Calculations on SnGe₃ (R3m, no. 160) with PBEsol yield a volume of the conventional unit cell (hexagonal axes, 12 atoms) of 309.2 Å³ and a volume per atom of 25.77 Å³.
Calculations on MnMoWV (P4₂/mmc, no. 131) with r2SCAN yield a volume of the conventional unit cell of 111.0 Å³ and a number of atoms in the cell of 8.